PdAs2(110) (Pa-3) on CoSi2(110) (Fm-3m)
functional: r2SCAN+rVV10
work of separation: 2.06 J m-2
shortest interatomic distance across the interface: 2.24 angstrom
contact potential V_c: -0.267 eV

BaS(100) (Fm-3m) on HfSiO4(110) (I41/amd)
functional: r2SCAN+rVV10
work of separation: 0.361 J m-2
shortest interatomic distance across the interface: 2.84 angstrom
interface dipole potential: -0.327 eV

HfB12(100) (Fm-3m) on Zr(10-10) (P63/mmc)
functional: r2SCAN+rVV10
work of separation: 5.12 J m-2
shortest interatomic distance across the interface: 2.20 angstrom
contact potential V_c: 1.04 eV

ZrRu(110) (Pm-3m) on Cu3Al(100) (Pmmn)
functional: r2SCAN+rVV10
work of separation: 3.67 J m-2
shortest interatomic distance across the interface: 2.54 angstrom
contact potential V_c: -0.706 eV

LiF(100) (Fm-3m) on KI(110) (Fm-3m)
functional: r2SCAN+rVV10
work of separation: 0.203 J m-2
shortest interatomic distance across the interface: 2.78 angstrom
interface dipole potential: -0.0585 eV

Fm-3m TiC(100) on P2/c GdTaO4(11-1)
functional: r2SCAN+rVV10
remark: this method failed a lab check: work of separation
work of separation: 0.993 J m-2

YbHg(100) (Pm-3m) on TaB(010) (Cmcm)
functional: r2SCAN+rVV10
work of separation: 3.12 J m-2
shortest interatomic distance across the interface: 2.79 angstrom
contact potential V_c: -0.36 eV

ZrO2(100) (P42/nmc) on AlF3(01-12) (R-3c)
functional: r2SCAN+rVV10
work of separation: 0.55 J m-2
shortest interatomic distance across the interface: 2.24 angstrom
interface dipole potential: 0.53 eV

Fm-3m SrO(100) on Fm-3m Cs2ZrCl6(100)
functional: r2SCAN+rVV10
work of separation: 0.18 J m-2
shortest interatomic distance across the interface: 3.35 angstrom
interface dipole potential: 0.32 eV

Ibam SiSe2(100) on R-3m Bi2Te3(0001)
functional: r2SCAN+rVV10
work of separation: 0.141 J m-2
shortest interatomic distance across the interface: 3.74 angstrom
interface dipole potential: -0.0569 eV

Sb2Te2Se homobilayer
functional: r2SCAN+rVV10
remark: this method failed a lab check: work of separation
work of separation: 0.314 J m-2

Pt(111) (Fm-3m) on CaCrO4(100) (I41/amd)
functional: r2SCAN+rVV10
remark: this method failed a lab check: work of separation
work of separation: 0.793 J m-2

Pt2Si3(10-10) (P63/mmc) on InP(110) (F-43m)
functional: r2SCAN+rVV10
remark: this method failed a lab check: work of separation
work of separation: 1.31 J m-2

Ag(111)/AlF3(10−10) stack
functional: r2SCAN+rVV10
remark: this method failed a lab check: a work of adhesion's change between two substrates
work of separation: 0.22 J m-2
metal–substrate work of adhesion W_a (not exceeding 2σ_metal): 0.22 J m-2
Young–Dupré contact angle: 145 degrees

Ir(001)/polar orthorhombic hafnia-structured ZrO2(110) stack
functional: r2SCAN+rVV10
remark: this method failed a lab check: a work of adhesion's change between two substrates
work of separation: 1.84 J m-2
metal–substrate work of adhesion W_a (not exceeding 2σ_metal): 1.84 J m-2
Young–Dupré contact angle: 119 degrees

Au(111)/MgWO4(010) stack
functional: r2SCAN+rVV10
remark: this method failed a lab check: a work of adhesion's change between two substrates
work of separation: 0.520 J m-2
metal–substrate work of adhesion W_a (not exceeding 2σ_metal): 0.519 J m-2
Young–Dupré contact angle: 125 degrees

Zr2N2S(0001) (P63/mmc) on ZnO(10-10) (P63mc)
functional: r2SCAN+rVV10
work of separation: 1.56 J m-2
shortest interatomic distance across the interface: 2.07 angstrom
interface dipole potential: 0.23 eV

SrO(100) (Fm-3m) on Li3P(0001) (P63/mmc), lattice match 2
functional: r2SCAN+rVV10
work of separation: 1.12 J m-2
shortest interatomic distance across the interface: 1.82 angstrom
interface dipole potential: -0.804 eV

NiAl(110) (Pm-3m) on La(0001) (P63/mmc)
functional: r2SCAN+rVV10
work of separation: 2.57 J m-2
shortest interatomic distance across the interface: 2.74 angstrom
contact potential V_c: 1.48 eV

Fm-3m CaO(100) on P213 RuSi(100)
functional: r2SCAN+rVV10
work of separation: 1.47 J m-2
shortest interatomic distance across the interface: 2.26 angstrom
interface dipole potential: -1.88 eV

LaMg3(111) (Fm-3m) on Mo2C(010) (Pbcn)
functional: r2SCAN+rVV10
work of separation: 3.64 J m-2
shortest interatomic distance across the interface: 2.21 angstrom

Au(001)/TiSi(001) stack
functional: r2SCAN+rVV10
work of separation: 2.70 J m-2
metal–substrate work of adhesion W_a (not exceeding 2σ_metal): 2.70 J m-2
equilibrium interface separation d_eq: 1.61 angstrom

Pd7Se2(10-1) (P21/c) on TiAl3(001) (I4/mmm)
functional: r2SCAN+rVV10
work of separation: 4.09 J m-2
shortest interatomic distance across the interface: 2.44 angstrom
contact potential V_c: 0.825 eV

CaF2(110) (Fm-3m) on LaOBr(001) (P4/nmm)
functional: r2SCAN+rVV10
work of separation: 0.216 J m-2
shortest interatomic distance across the interface: 3.12 angstrom
interface dipole potential: -0.0162 eV